Calculated properties

KTl3Te2SeS (space group #4), temperature: 300, bands: hse06, carriers: electrons, doping: 19 by r2SCAN's bands fitted to HSE06's (with spin-orbit coupling) → bandgap of the input band structure (HSE06 with SOC) 1.01 eV
stannite CuZn2GaSe4 (space group I-42m) by r2SCAN's bands fitted to HSE06's (with spin-orbit coupling) → bandgap of the input band structure (HSE06 with SOC) 1.77 eV
W3MoTe8 (space group P63/mmc), temperature: 900, bands: hse06, carriers: electrons, doping: 19 by r2SCAN's bands fitted to HSE06's (with spin-orbit coupling) → bandgap of the input band structure (HSE06 with SOC) 1.15 eV